First-principles data

| compound | symmetry | theory | directional harmonic mean hole mass ⟨1/m_h*⟩⁻¹ [m_0] | Hill-averaged shear modulus G_H [GPa] | isotropic Young's modulus in the Voigt–Reuss–Hill (VRH) scheme [GPa] | highest phonon frequency at q = 0 for the cell used in the calculation [cm^-1] | Poisson's ratio (Voigt–Reuss–Hill average) | polycrystalline P-wave velocity [km s⁻¹] |
|---|---|---|---|---|---|---|---|---|
| BaCa4Bi2O2 | Pmm2, no. 25 | HISS+SOC | 0.147 | 26.00 | 66.51 | 445.6 | 0.279 | 4.023 |